Computed values

With DFT (r2SCAN), we obtain for Pd3Pt3In2Ge (space group P-62m, #189) a cell volume of 149.4 Å³ and a number of atoms in the cell of 9.
Calculations on TaNbV16N18 (space group P-6m2) with DFT (r2SCAN) yield a cell volume (72 atoms) of 632.2 Å³.
Calculations on SrPdAuSi2 (space group I-4m2, #119) with vdW-DF2 yield a cell volume (10 atoms) of 212.8 Å³.
With DFT (PBEsol), we obtain for BaVNiP2 (space group I-4m2, #119) a cell volume of 186.4 Å³ and a number of atoms in the cell of 10.
Calculations on AgCuAl (space group R3m, #160) with DFT (PBE) yield a cell volume (hexagonal axes) of 137.0 Å³, a number of formula units Z of 3 and a volume per atom of 15.23 Å³.
Calculations on EuRu2CGe (space group Cmcm, #63) with PBE+U yield a cell volume of 332.0 Å³ and a number of formula units Z of 4.
With r2SCAN+rVV10, we obtain for CuIn3Te5 (space group P3m1, #156) a cell volume of 291.1 Å³ and a number of formula units Z of 1.
Calculations on Sc2CuZn3 (space group R-3m, #166) with DFT (PBEsol) yield a cell volume (hexagonal axes, Z = 3) of 283.2 Å³ and a volume per atom of 15.73 Å³.
With PET-OMAD-S (machine-learned potential), we obtain for Si4CGe3 (space group P3m1, #156) a cell volume of 145.9 Å³ and a number of formula units Z of 1.
Calculations on YMgAl4 (space group F-43m, #216) with DFT (PBEsol) yield a cell volume (Z = 4) of 463.3 Å³.
With PET-OMat-S (machine-learned potential), we obtain for ThPt5 (space group P6/mmm, #191) a cell volume of 112.5 Å³ and a number of atoms in the cell of 6.
With DFT (PBEsol), we obtain for BiCoO3 (bismuth cobaltate) (space group Pnma, #62) a cell volume (Z = 4) of 215.8 Å³.
With BEEF-vdW, we obtain for HfTaIn4 (space group P4/mmm, #123) a cell volume of 139.0 Å³, a number of atoms in the cell of 6 and a volume per atom of 23.17 Å³.
With vdW-DF2, we obtain for LaCuOTe (lanthanum copper oxytelluride) (space group P4/nmm, #129) a cell volume of 181.5 Å³ and a number of atoms in the cell of 8.
With rev-vdW-DF2, we obtain for HfIr2Cu (space group P4/mmm, #123) a cell volume of 59.84 Å³ and a number of atoms in the cell of 4.
With DFT (PBEsol), we obtain for Sc2AlF9 (space group P-3m1, #164) a cell volume of 175.6 Å³ and a number of formula units Z of 1.
With DFT (PBE), we obtain for MnRuCo2Pb2 (space group P-3m1, #164) a cell volume of 95.61 Å³ and a number of formula units Z of 1.
Calculations on Li3Nb6O11 (space group P-3m1, #164) with DFT (r2SCAN) yield a cell volume of 232.8 Å³ and a number of atoms in the cell of 20.
With hybrid DFT (HSE06), we obtain for Ag2WO4 (space group Pnnm) a cell volume (Z = 8) of 801.9 Å³.
Calculations on orthorhombic BaI2 (space group Pnma) with LAK yield a cell volume (Z = 4) of 538.3 Å³.
Calculations on FeIn2O4 (space group Imma) with PBE+U yield a cell volume of 373.2 Å³ and a number of formula units Z of 4.
With PBE+D3(BJ), we obtain for CdCl2 (cadmium dichloride) (space group R-3m, #166) a cell volume (hexagonal axes, Z = 3) of 226.4 Å³.
With DFT (r2SCAN), we obtain for Sc3Nb7Al2 (space group P4/mmm, #123) a cell volume (Z = 1) of 227.0 Å³ and a volume per atom of 18.92 Å³.
With DFT (PBE), we obtain for WMoN2 (space group Cm, #8) a cell volume of 326.4 Å³, a number of formula units Z of 8 and a volume per atom of 10.20 Å³.
With DFT (r2SCAN), we obtain for Pd6Ga2Sb (space group P-62m) a cell volume of 142.4 Å³, a number of atoms in the cell of 9 and a volume per atom of 15.82 Å³.
With Stillinger-Weber (force field), we obtain for Cd4ZnSeS4 (space group Cm, #8) a cell volume of 485.4 Å³ and a number of atoms in the cell of 20.
Calculations on Ag (metallic silver) (space group P-3m1, #164) with r2SCAN+rVV10 yield a cell volume of 584.8 Å³ and a number of atoms in the cell of 33.
With DFT (PBEsol), we obtain for LaIr3Cu2 (space group P6/mmm) a cell volume of 98.21 Å³ and a number of formula units Z of 1.
Calculations on Ti2ZrS4Se2 (space group P3m1, #156) with rVV10 yield a cell volume of 195.4 Å³ and a number of atoms in the cell of 9.
With HSEsol, we obtain for Mg8Hg8Zn16TeSe31 (space group Cm, #8) a cell volume of 3182 Å³ and a number of atoms in the cell of 128.
Calculations on GaSc3N4 (space group P-43m, #215) with DFT (PBEsol) yield a cell volume of 108.2 Å³, a number of formula units Z of 1 and a volume per atom of 13.53 Å³.
Calculations on ZnSe (zinc monoselenide) with hybrid DFT (HSE06) yield a cell volume of 185.0 Å³ and a number of formula units Z of 4.